Simulation summary

[r2SCAN] Ba3GeO5 (R3m) (remark: has imaginary modes): most imaginary phonon frequency = -47 cm-1, highest phonon frequency = 763 cm-1
[r2SCAN] lacunar spinel GaNb4Se8 (remark: has imaginary modes): most imaginary phonon frequency = -200 cm-1, highest phonon frequency = 296 cm-1